{"formula": "Cd3HgTe4", "sg": "P-43m", "xc": "DFT-PBEsol", "conventional cell volume (8 atoms) [Å³]": 273.9}
{"formula": "RbKAgSeCl", "sg": "P4/nmm", "xc": "r²SCAN+rVV10", "conventional cell volume (Z = 2) [Å³]": 296.2, "volume per atom [Å³]": 29.62}
{"formula": "HgZn2Te3", "sg": "I-4m2", "xc": "PET-MAD-S 1.6 (machine-learned potential)", "conventional cell volume (12 atoms) [Å³]": 368.3, "volume per atom [Å³]": 30.70}
{"formula": "InAl₂GaP₃As", "sg": "Pm", "xc": "PET-OMat-S (machine-learned potential)", "conventional cell volume [Å³]": 182.6, "number of formula units Z": 1}
{"formula": "LiSr₄TaNb₂O₁₂", "sg": "I4/mmm", "xc": "DFT (r2SCAN)", "conventional cell volume (Z = 2) [Å³]": 521.5}
{"formula": "Pb₄Te₂SeS", "sg": "R-3m", "xc": "r²SCAN+rVV10", "conventional cell volume (hexagonal axes) [Å³]": 739.0, "number of formula units Z": 3}
{"formula": "Hf₂GaC", "sg": "P6₃/mmc", "xc": "DFT (r2SCAN)", "conventional cell volume [Å³]": 129.7, "number of atoms in the cell": 8}
{"formula": "EuIr2Ge2", "sg": "I4/mmm", "xc": "DFT (r2SCAN)", "conventional cell volume [Å³]": 183.5, "number of atoms in the cell": 10}
{"formula": "La₂Ni₂Ga₃Al", "sg": "Cmmm", "xc": "MACE-MPA-0 (machine-learned potential)", "conventional cell volume (16 atoms) [Å³]": 320.7}
{"formula": "Ca₂GaSe₄", "sg": "P2₁/c", "xc": "r²SCAN+rVV10", "conventional cell volume [Å³]": 1393, "number of atoms in the cell": 56}
{"formula": "ZnCl2", "sg": "I-42d", "xc": "PET-OMat-S (machine-learned potential)", "remark": "doubtful: it relaxed to a cell whose proportions differ from the given one's by over 8%", "conventional cell volume (Z = 4) [Å³]": 348.0}
{"formula": "SnSiO₄", "sg": "I4₁md", "xc": "DFT-PBEsol", "conventional cell volume [Å³]": 240.9, "number of formula units Z": 4}
{"formula": "LiPd2Sn", "sg": "Fm-3m", "xc": "PET-OMat-S (machine-learned potential)", "conventional cell volume [Å³]": 256.0, "number of formula units Z": 4}
{"formula": "SrY₂Ag", "sg": "P4mm", "xc": "DFT (r2SCAN)", "conventional cell volume (4 atoms) [Å³]": 130.2, "volume per atom [Å³]": 32.55}
{"formula": "face-centered cubic Rh", "xc": "DFT-PBEsol", "conventional cell volume [Å³]": 54.14, "number of atoms in the cell": 4, "volume per atom [Å³]": 13.53}
{"formula": "WTaC₂", "sg": "P3m1", "xc": "DFT-PBEsol", "conventional cell volume [Å³]": 52.58, "number of atoms in the cell": 4}
{"formula": "Na₂MgCl₄", "sg": "Cmmm", "xc": "DFT (r2SCAN)", "conventional cell volume [Å³]": 336.6, "number of atoms in the cell": 14, "volume per atom [Å³]": 24.04}
{"formula": "C₁₆H₄F₆P₂S₂", "sg": "P-1", "xc": "rVV10", "conventional cell volume (30 atoms) [Å³]": 369.3}
{"formula": "Gd₂Th₂UO₁₀", "sg": "C2/m", "xc": "DFT (r2SCAN)", "conventional cell volume (Z = 2) [Å³]": 408.0, "volume per atom [Å³]": 13.60}
{"formula": "SnSi₇", "sg": "P-4m2", "xc": "GFN1-xTB (tight binding)", "conventional cell volume [Å³]": 184.3, "number of formula units Z": 1}
{"formula": "Zr₆Ru₂Li₃Zn", "sg": "I4mm", "xc": "DFT-PBEsol", "conventional cell volume (24 atoms) [Å³]": 422.1}
{"formula": "In₂Al₃As₃P₂", "sg": "Imm2", "xc": "PET-OMat-S (machine-learned potential)", "conventional cell volume (20 atoms) [Å³]": 492.0}
{"formula": "BaCdCoF₆", "sg": "P-31c", "xc": "r²SCAN+U", "conventional cell volume (18 atoms) [Å³]": 304.7}
{"formula": "TiTaNbC₃", "sg": "P3m1", "xc": "DFT (r2SCAN)", "conventional cell volume [Å³]": 65.27, "number of formula units Z": 1, "volume per atom [Å³]": 10.88}